formula	space group	experimental value	theory	result
Ba2BiPuO6	C2/m	-	r²SCAN	density 8.09 g/cm³; energy above competing phases -10 meV/atom; cohesive energy 5.37 eV/atom
RbNaS	P4/nmm	-	r²SCAN+rVV10	density 2.86 g/cm³; energy above competing phases -48 meV/atom; cohesive energy 2.98 eV/atom
Li3Ca4C6N3(CN2)	Cm	-	r²SCAN	density 2.27 g/cm³; cohesive energy 5.38 eV/atom
Sr2Pb	P63/mmc	-	r²SCAN	density 5.69 g/cm³; energy above competing phases 43 meV/atom; cohesive energy 2.81 eV/atom; states at Fermi level 0.08 per eV per atom
HfPtAl	Pnma	-	r²SCAN	density 12.76 g/cm³; energy above competing phases 23 meV/atom; cohesive energy 6.31 eV/atom; states at Fermi level 0.45 per eV per atom
wakefieldite (yttrium orthovanadate)	-	density 4.22 g/cm³ (298 K)	r²SCAN	density 4.24 g/cm³; energy above competing phases -200 meV/atom; cohesive energy 6.65 eV/atom
TlPbAcCl6	Imm2	-	r²SCAN+rVV10	density 5.25 g/cm³; energy above competing phases 50 meV/atom; cohesive energy 3.94 eV/atom
Li3ZnGaGe4	P63mc	-	GGA-PBE	density 4.57 g/cm³; energy above competing phases 21 meV/atom; cohesive energy 2.83 eV/atom; states at Fermi level 0.17 per eV per atom
Gd6S11	P2	-	GGA-PBE	density 5.80 g/cm³; energy above competing phases 55 meV/atom; cohesive energy 5.08 eV/atom
Mn6Co2N	I4/mmm	-	r²SCAN	density 6.96 g/cm³; cohesive energy 3.94 eV/atom; states at Fermi level 0.365 per eV per atom
LiZn2AlTe4	I-42m	-	r²SCAN+rVV10	density 4.88 g/cm³; energy above competing phases 8 meV/atom; cohesive energy 3.02 eV/atom
AlBNAs	P3m1	-	GGA-PBE	density 4.177 g/cm³; mean distance to the nearest neighbour 1.803 Å; lattice constant a 3.266 Å; lattice constant c 5.454 Å; mean distance from As to its 3 nearest neighbours 2.065 Å